Computed values

FeB-type hafnium monosilicide
functional: HSE06 + SOC
intrinsic σ/τ along the a axis at room temperature: 110 ×10¹⁸ per Ω m s
intrinsic σ/τ along the a axis at 600 K: 110 ×10¹⁸ per Ω m s
intrinsic σ/τ along the a axis at 900 K: 120 ×10¹⁸ per Ω m s
conductivity-to-relaxation-time ratio (undoped, b direction, 300 K): 120 ×10¹⁸ per Ω m s
conductivity-to-relaxation-time ratio (undoped, b direction, 600 K): 120 ×10¹⁸ per Ω m s
conductivity-to-relaxation-time ratio (undoped, b direction, 900 K): 140 ×10¹⁸ per Ω m s

CuScZrS4 (space group Imma)
functional: HSE06 + SOC
undoped electrical conductivity over relaxation time at 600 K: 0.0030 ×10¹⁸ per Ω m s
undoped electrical conductivity over relaxation time at 900 K: 0.063 ×10¹⁸ per Ω m s